Computed values

At the r2SCAN+U shifted to the HSE06 gap level, O<sub>3</sub>V<sub>2</sub> (P1) shows a refractive index n for 589 nm light polarised at 48° to the c axis of 2.44, a real part of the refractive index at 589 nm with the electric field 37° off the a axis of 2.47 and a principal refractive index at 589 nm (10° from b) of 2.70. At the r2SCAN+D3(BJ) level, AcKSe2 (R-3m) (-3% biaxial strain in the (0001) plane, other dimensions held) shows a theoretical bandgap energy of 2.68 eV. According to r2SCAN meta-GGA, CrFe3B2 (Fmm2) has a volume per atom of 9.2 Å³ per atom. At the optB88-vdW level, CoNiTa<sub>4</sub> (I422) shows a N(E) within ~0.2 eV of E<sub>F</sub> of 0.957 states/eV per atom.